With r²SCAN, we obtain for cochromite (cobalt(II) chromite) a magnetic moment of 0.4 μ_B/atom. Experiment gives it a saturation moment per atom of 0.0257 μB (spinel, 0 K).
With r²SCAN, we obtain for V2IrAl [F-43m] a magnetic moment of 0.5 μ_B/atom.
Calculations on KCoO2 [P4/nmm] (+2% biaxial strain in the (001) plane) with LDA (remark: not the ground state) yield a magnetic moment of 1.0 μ_B/atom.
Calculations on NiVO4 [Imma] (-1.2% biaxial strain in the (001) plane) with GAM yield a magnetic moment of 0.2 μ_B/atom.
Calculations on CuGa2Si2N5 [Pna21] with r²SCAN yield a magnetic moment of 0.0 μ_B/atom.
With r2SCAN+rVV10, we obtain for La4ON2 [R-3m] a magnetic moment of 0.1 μ_B/atom.
With GGA-PBEsol, we obtain for the Ru2RhCo3 (11-20) surface [P3m1] (3.9 Å film) a magnetic moment of 1.0 μ_B/atom.
Calculations on Zr6Ti12O [R-3m] with r²SCAN yield a magnetic moment of 0.0 μ_B/atom.